First-principles data

According to r²SCAN shifted to the HSE06 gap, cubic double perovskite Sr2CdWO6 has a static index of refraction (electronic only) of 2.04, a clamped-ion dielectric permittivity ε(∞) of 4.16, a refractive index n (λ = 589 nm) of 2.09, a constringence of 28, an energy at which direct absorption first reaches 1 per micrometre of 4.65 eV and a theoretical absorption onset energy minus bandgap of 0.16 eV. At the r²SCAN+U shifted to the HSE06 gap level, AgCuFeF6 in C2/c shows a static index of refraction (electronic only) of 1.62, a clamped-ion dielectric permittivity ε(∞) of 2.63, a refractive index n (λ = 589 nm) of 1.67, a double refraction at long wavelengths of 0.095, a refractive-index anisotropy at 589 nm of 0.133 and a constringence of 13. According to r²SCAN shifted to the HSE06 gap, K2W(O2)4 in R-3c has a static index of refraction (electronic only) of 1.72, a clamped-ion dielectric permittivity ε(∞) of 2.97, a refractive index n (λ = 589 nm) of 1.75, a double refraction at long wavelengths of 0.006, a refractive-index anisotropy at 589 nm of 0.005 and a constringence of 38. At the r²SCAN+U shifted to the HSE06 gap level, Ba2CoTaO6 in Immm shows a static index of refraction (electronic only) of 2.28, a clamped-ion dielectric permittivity ε(∞) of 5.22, a refractive index n (λ = 589 nm) of 2.48, a double refraction at long wavelengths of 0.053, a refractive-index anisotropy at 589 nm of 0.062 and an energy at which direct absorption first reaches 1 per micrometre of 2.48 eV. According to r²SCAN shifted to the HSE06 gap, InF3 in R-3c has a static index of refraction (electronic only) of 1.47, a clamped-ion dielectric permittivity ε(∞) of 2.15, a refractive index n (λ = 589 nm) of 1.48, a double refraction at long wavelengths of 0.004, a refractive-index anisotropy at 589 nm of 0.004 and a constringence of 73. Measurements on it find a refractive index of 1.453 (at 589 nm). According to r²SCAN+U shifted to the HSE06 gap, FrUF6 in R-3 has a static index of refraction (electronic only) of 1.55, a clamped-ion dielectric permittivity ε(∞) of 2.39, a refractive index n (λ = 589 nm) of 1.56, a double refraction at long wavelengths of 0.019, a refractive-index anisotropy at 589 nm of 0.020 and a constringence of 59. According to r²SCAN+rVV10 shifted to the HSE06 gap, Tl2TbBiSe4 in P2/m has a static index of refraction (electronic only) of 3.30, a clamped-ion dielectric permittivity ε(∞) of 10.9, a refractive index n (λ = 589 nm) of 4.10, a double refraction at long wavelengths of 0.128, a refractive-index anisotropy at 589 nm of 0.225 and an energy at which direct absorption first reaches 1 per micrometre of 1.74 eV. At the r²SCAN shifted to the HSE06 gap with spin–orbit coupling level, Bi(IO3)3 in P21/c shows a static index of refraction (electronic only) of 2.14, a clamped-ion dielectric permittivity ε(∞) of 4.57, a refractive index n (λ = 589 nm) of 2.21, a double refraction at long wavelengths of 0.111, a refractive-index anisotropy at 589 nm of 0.122 and a constringence of 20. According to r²SCAN shifted to the HSE06 gap, Na2Pb(BO3)2 in R-3 has a static index of refraction (electronic only) of 1.82, a clamped-ion dielectric permittivity ε(∞) of 3.32, a refractive index n (λ = 589 nm) of 1.87, a double refraction at long wavelengths of 0.101, a refractive-index anisotropy at 589 nm of 0.123 and a constringence of 20. At the r²SCAN+rVV10 shifted to the HSE06 gap level, Cs2PbNb6Cl18 in R-3 shows a static index of refraction (electronic only) of 2.49, a clamped-ion dielectric permittivity ε(∞) of 6.22, a refractive index n (λ = 589 nm) of 2.02, a double refraction at long wavelengths of 0.010, a refractive-index anisotropy at 589 nm of 0.081 and an energy at which direct absorption first reaches 1 per micrometre of 1.62 eV. According to r²SCAN+rVV10 shifted to the HSE06 gap, tetradymite Bi2Te2S has a static index of refraction (electronic only) of 4.29, a clamped-ion dielectric permittivity ε(∞) of 18.4, a refractive index n (λ = 589 nm) of 5.97, a double refraction at long wavelengths of 0.324, a refractive-index anisotropy at 589 nm of 1.006 and an energy at which direct absorption first reaches 1 per micrometre of 1.20 eV. According to r²SCAN+rVV10 shifted to the HSE06 gap, C4H14F6N8S2Si in P-1 has a static index of refraction (electronic only) of 1.69, a clamped-ion dielectric permittivity ε(∞) of 2.84, a refractive index n (λ = 589 nm) of 1.72, a double refraction at long wavelengths of 0.327, a refractive-index anisotropy at 589 nm of 0.368 and a constringence of 26. At the r²SCAN+rVV10 shifted to the HSE06 gap level, C10H8Cl2N2OPb in C2 shows a static index of refraction (electronic only) of 1.95, a clamped-ion dielectric permittivity ε(∞) of 3.82, a refractive index n (λ = 589 nm) of 2.08, a double refraction at long wavelengths of 0.366, a refractive-index anisotropy at 589 nm of 0.513 and a constringence of 7.9. At the r²SCAN+rVV10 shifted to the HSE06 gap level, PaBrCl4 in Pnnm shows a static index of refraction (electronic only) of 1.80, a clamped-ion dielectric permittivity ε(∞) of 3.25, a refractive index n (λ = 589 nm) of 1.86, a double refraction at long wavelengths of 0.034, a refractive-index anisotropy at 589 nm of 0.029 and a constringence of 19. At the r²SCAN+rVV10 shifted to the HSE06 gap level, half-Heusler NdPdBi (remark: 4f levels left out) shows a static index of refraction (electronic only) of 4.33, a clamped-ion dielectric permittivity ε(∞) of 18.7, a refractive index n (λ = 589 nm) of 4.22, an energy at which direct absorption first reaches 1 per micrometre of 0.79 eV, a theoretical absorption onset energy minus bandgap of 0.45 eV and an energy at which direct absorption first reaches 10 per micrometre of 1.33 eV. At the r²SCAN+U shifted to the HSE06 gap level, Na2FeInO4 in P2/m shows a static index of refraction (electronic only) of 1.93, a clamped-ion dielectric permittivity ε(∞) of 3.72, a refractive index n (λ = 589 nm) of 1.99, a double refraction at long wavelengths of 0.139, a refractive-index anisotropy at 589 nm of 0.166 and a constringence of 20. At the r²SCAN shifted to the HSE06 gap level, Zn2TaN3 in Cmc21 shows a static index of refraction (electronic only) of 2.45, a clamped-ion dielectric permittivity ε(∞) of 5.98, a refractive index n (λ = 589 nm) of 2.54, a double refraction at long wavelengths of 0.073, a refractive-index anisotropy at 589 nm of 0.081 and a constringence of 21. According to r²SCAN+rVV10 shifted to the HSE06 gap, NaTlCl4 in I41/a has a static index of refraction (electronic only) of 1.88, a clamped-ion dielectric permittivity ε(∞) of 3.55, a refractive index n (λ = 589 nm) of 1.96, a double refraction at long wavelengths of 0.076, a refractive-index anisotropy at 589 nm of 0.087 and a constringence of 15. According to r²SCAN+rVV10 shifted to the HSE06 gap, Cs2Li2CeSe4 in C2/m has a static index of refraction (electronic only) of 2.26, a clamped-ion dielectric permittivity ε(∞) of 5.10, a refractive index n (λ = 589 nm) of 2.60, a double refraction at long wavelengths of 0.155, a refractive-index anisotropy at 589 nm of 0.418 and an energy at which direct absorption first reaches 1 per micrometre of 2.15 eV. According to r²SCAN+U shifted to the HSE06 gap, Fr3Ni2F7 in I4/mmm has a static index of refraction (electronic only) of 1.64, a clamped-ion dielectric permittivity ε(∞) of 2.69, a refractive index n (λ = 589 nm) of 1.65, a double refraction at long wavelengths of 0.000, a refractive-index anisotropy at 589 nm of 0.001 and a constringence of 68. At the r²SCAN+U shifted to the HSE06 gap level, PbMoP2O8 in C2/c shows a static index of refraction (electronic only) of 2.13, a clamped-ion dielectric permittivity ε(∞) of 4.52, a refractive index n (λ = 589 nm) of 2.49, a double refraction at long wavelengths of 0.707, a refractive-index anisotropy at 589 nm of 1.605 and an energy at which direct absorption first reaches 1 per micrometre of 1.89 eV. According to r²SCAN shifted to the HSE06 gap with spin–orbit coupling, Rb2MgAt4 in I4/mmm has a static index of refraction (electronic only) of 2.03, a clamped-ion dielectric permittivity ε(∞) of 4.12, a refractive index n (λ = 589 nm) of 2.24, a double refraction at long wavelengths of 0.003, a refractive-index anisotropy at 589 nm of 0.005 and an energy at which direct absorption first reaches 1 per micrometre of 2.17 eV. At the r²SCAN shifted to the HSE06 gap level, LiV2O6H in C2/c shows a static index of refraction (electronic only) of 2.01, a clamped-ion dielectric permittivity ε(∞) of 4.06, a refractive index n (λ = 589 nm) of 2.08, a double refraction at long wavelengths of 0.120, a refractive-index anisotropy at 589 nm of 0.124 and a constringence of 20. At the r²SCAN+rVV10 shifted to the HSE06 gap level, Hg2TeBr3 in P21/c shows a static index of refraction (electronic only) of 2.45, a clamped-ion dielectric permittivity ε(∞) of 6.02, a refractive index n (λ = 589 nm) of 2.68, a double refraction at long wavelengths of 0.241, a refractive-index anisotropy at 589 nm of 0.316 and an energy at which direct absorption first reaches 1 per micrometre of 2.84 eV.